Simulation summary

| Formula | Space group | System | Functional | Remark | Energy relative to the ferromagnetically initialized state [meV per Co atom] |
|---|---|---|---|---|---|
| dhcp Co | P6_3/mmc | no spin | DFT-LDA | doubtful: it includes the strain energy of another functional's geometry | 91.19 |
| Co6SnTeSe | I4mm | no spin | HSEsol | doubtful: it includes the strain energy of another functional's geometry | 499.6 |
| Co8BC3 | C2/m | no spin | HSE06 hybrid DFT | doubtful: it includes the strain energy of another functional's geometry | 295.6 |